We ran PBE on hexagonal LiYTa (P6₃/mmc, no. 194) and found that its conventional cell volume (6 atoms) is 126.8 Å³.